Calculated properties

r2SCAN+U+rVV10 gives KSrMnBr$_6$ in P-31c a V/N of 34.1 Å3/atom.
hybrid DFT (HSE06) predicts that KLiCdO$_2$ in P3m1 has a theoretical energy band gap of 2.71 eV.